DFT results

With r²SCAN+rVV10, we obtain for orthorhombic HgYCsSe$_{3}$ (space group Cmcm, no. 63) a density of 5.91 g/cm³, an energy above competing phases of -12 meV/atom and a cohesive energy of 3.79 eV/atom. In the lab, it shows a density of 5.954 g/cm³ (orthorhombic, single crystal, 153 K, calculated from X-ray cell).
Calculations on TiB2O5 (space group Pnna) with r²SCAN+rVV10 yield a density of 2.09 g/cm³ and a cohesive energy of 6.73 eV/atom.